Calculated properties

With r2SCAN-L, we obtain for Ba2NH in P-3m1 a calculated smallest direct gap of 1.721 eV.